| formula | symmetry | method | result |
|---|---|---|---|
| PtZrHf | Fmmm, No. 69 | r²SCAN | imaginary part of the interband dielectric function at 0.5 eV 91; imaginary part of the interband dielectric function at 0.75 eV 61; imaginary part of the interband dielectric function at 1 eV 47; imaginary part of the interband dielectric function at 1.25 eV 35; imaginary part of the interband dielectric function at 1.5 eV 30; imaginary part of the interband dielectric function at 2 eV 22 |
| Co<sub>2</sub>ScB<sub>4</sub> | Immm, No. 71 | r²SCAN | imaginary part of the interband dielectric function at 3 eV 14; imaginary part of the interband dielectric function at 5 eV 8.9 |
| IrV<sub>2</sub>C | P6<sub>3</sub>/mmc, No. 194 | r²SCAN | imaginary part of the interband dielectric function at 3 eV 17; imaginary part of the interband dielectric function at 5 eV 13 |
| MgYbF<sub>4</sub> | C2/c, No. 15 | r²SCAN | imaginary part of the interband dielectric function at 3 eV 0.55; imaginary part of the interband dielectric function at 5 eV 0.50 |
| Ag<sub>2</sub>Mg<sub>4</sub>Ca | P4<sub>2</sub>/mnm, No. 136 | r²SCAN | imaginary part of the interband dielectric function at 3 eV 3.8; imaginary part of the interband dielectric function at 5 eV 2.2 |
| AlCa | Cmcm, No. 63 | r²SCAN | imaginary part of the interband dielectric function at 3 eV 6.3; imaginary part of the interband dielectric function at 5 eV 5.2 |
| Ni5AuGa4 | P4/mmm | r²SCAN | imaginary part of the interband dielectric function at 0.5 eV 32; imaginary part of the interband dielectric function at 0.75 eV 17; imaginary part of the interband dielectric function at 1 eV 20; imaginary part of the interband dielectric function at 1.25 eV 24; imaginary part of the interband dielectric function at 1.5 eV 15; imaginary part of the interband dielectric function at 2 eV 10 |
| CoMnCrGe | F-43m, No. 216 | r²SCAN | imaginary part of the interband dielectric function at 3 eV 14; imaginary part of the interband dielectric function at 5 eV 10 |